Computed values

AgInS2 (space group R-3m)
functional: HSE
volume of the unit cell (hexagonal axes): 240.7 Å³
number of formula units Z: 3

Ag3Br5 (space group C2/m)
functional: PET-OMat-S (machine-learned potential)
unit cell volume: 496.0 Å³
number of atoms in the cell: 16
volume per atom: 31.00 Å³

BaRa2Ga3Si3H3 (space group R3)
functional: GGA-PBEsol
cell volume (hexagonal axes, 36 atoms): 749.6 Å³

RuAl3 (space group P4_2/mnm)
functional: r²SCAN
cell volume V: 276.2 Å³
number of atoms in the cell: 16

Ta2O5 (space group I4/mmm)
functional: MACE-MPA-0 (machine-learned potential)
unit cell volume: 265.5 Å³
number of formula units Z: 2
volume per atom: 18.96 Å³

SnSi3O8 (space group Immm)
functional: r²SCAN
volume of the conventional unit cell: 212.5 Å³
number of atoms in the cell: 24

SbTaO4 (space group I-4m2)
functional: SevenNet-0 (machine-learned potential)
volume of the unit cell (12 atoms): 186.2 Å³
volume per atom: 15.51 Å³

Sc3TiNi8 (space group R3m)
functional: r²SCAN
unit cell volume (hexagonal axes, 36 atoms): 471.2 Å³

B2 RuGa (space group Pm-3m)
functional: rVV10
cell volume V (Z = 1): 28.19 Å³

ScZr7Co16In8 (space group R3m)
functional: r²SCAN
volume of the conventional unit cell (hexagonal axes): 1509 Å³
number of atoms in the cell: 96

Mg2CdO3 (space group Immm)
functional: DFT-LDA
unit cell volume: 125.6 Å³
number of atoms in the cell: 12

Cd3Zn3SSe5 (space group P3m1)
functional: optB88-vdW
unit cell volume: 314.4 Å³
number of formula units Z: 1